ScRu6P4 (P-6m2) | r²SCAN | conventional cell volume (11 atoms): 149.9 Å³
RbAlGeBr6 (P312) | PET-OMat-S (machine-learned potential) | conventional cell volume: 327.7 Å³ | number of atoms in the cell: 9
Fe3Al13 (R3c) | r²SCAN | conventional cell volume (hexagonal axes, Z = 6): 1370 Å³
AuGeTe4 (C2/m) | BEEF-vdW | conventional cell volume (12 atoms): 349.3 Å³
PtCuAg2 (Pmm2) | r²SCAN | conventional cell volume (Z = 1): 61.44 Å³ | volume per atom: 15.36 Å³
ThPtSn (P63mc) | r²SCAN | conventional cell volume: 147.0 Å³ | number of formula units Z: 2 | volume per atom: 24.50 Å³
B2 TiRu | SevenNet-0 (machine-learned potential) | conventional cell volume (2 atoms): 29.38 Å³ | volume per atom: 14.69 Å³
Mn8B3C (P422) | r²SCAN | conventional cell volume (Z = 1): 101.6 Å³
6H-Ba3FeIr2O9 | r2SCAN+U | conventional cell volume (30 atoms): 407.1 Å³
PbPt2O4 (P-1) | r²SCAN | conventional cell volume (14 atoms): 186.9 Å³
DyMg2Rh3 (I4/mmm) | r²SCAN | conventional cell volume (Z = 4): 392.6 Å³
ScAuZnAl (F-43m) | r²SCAN | conventional cell volume (16 atoms): 269.4 Å³
Ca7BeV4O12 (P3m1) | HSE | conventional cell volume (Z = 1): 291.4 Å³ | volume per atom: 12.14 Å³
Sr2TiN2I2 (I4/mmm) | GGA-PBE | conventional cell volume (Z = 2): 358.1 Å³
AsF3 (Ama2) | r2SCAN+D3(BJ) | conventional cell volume: 264.1 Å³ | number of atoms in the cell: 16
Sc2Se3 (Immm) | SCAN+rVV10 | conventional cell volume (10 atoms): 242.5 Å³ | volume per atom: 24.25 Å³
Al2Ga2NAs3 (C2) | SevenNet-0 (machine-learned potential) | conventional cell volume (Z = 2): 319.1 Å³ | volume per atom: 19.94 Å³
Mo2SiO5 (R32) | r²SCAN | conventional cell volume (hexagonal axes): 570.2 Å³ | number of formula units Z: 6
Ru3PtNi2 (P3m1) | SevenNet-l3i5 (machine-learned potential) | conventional cell volume: 81.34 Å³ | number of atoms in the cell: 6
Ba4La16Ni20Sn37Sb3 (Cm) | r²SCAN | conventional cell volume: 3848 Å³ | number of atoms in the cell: 160
Ba3SrCuO5 (Imm2) | r²SCAN | conventional cell volume: 360.4 Å³ | number of atoms in the cell: 20
HfTiNi2Ge4 (P4mm) | r²SCAN | conventional cell volume: 121.1 Å³ | number of formula units Z: 1 | volume per atom: 15.14 Å³
SrMgTe2 (P-3m1) | r2SCAN+rVV10 | conventional cell volume (4 atoms): 125.2 Å³ | volume per atom: 31.30 Å³
Nb3Au5 (P4/mmm) | GGA-PBEsol | conventional cell volume: 137.5 Å³ | number of formula units Z: 1
Sc2NiSi (Amm2) | r2SCAN+rVV10 | conventional cell volume (Z = 2): 138.3 Å³
HgIn4I2Br2 (C2/m) | r2SCAN+rVV10 | conventional cell volume (Z = 2): 606.2 Å³
Ti5Sn2S12 (P2/m) | r2SCAN+rVV10 | conventional cell volume: 405.8 Å³ | number of atoms in the cell: 19
NbOsBi (F-43m) | MS2 | conventional cell volume: 246.0 Å³ | number of atoms in the cell: 12
Dy2VO5 (P21/c) | r2SCAN+U | conventional cell volume (Z = 4): 429.4 Å³
Sc3SnTe2 (Immm) | N12 | conventional cell volume: 288.4 Å³ | number of atoms in the cell: 12
FeTiTaO6 (P42nm) | r2SCAN+U | conventional cell volume: 196.2 Å³ | number of atoms in the cell: 18
TiNbGe4 (F222) | GGA-PBEsol | conventional cell volume (Z = 4): 376.6 Å³